Calculated properties

Q: What does r2SCAN give for Ca5Sb2O2 (space group Pbam)?
A: The conventional cell volume is 419.6 Å³ and the number of formula units Z is 2.

Task: estimate the rVV10 result for C$_2$Cl$_4$N$_3$P (space group #63).
Answer: conventional cell volume (Z = 4) 760.4 Å³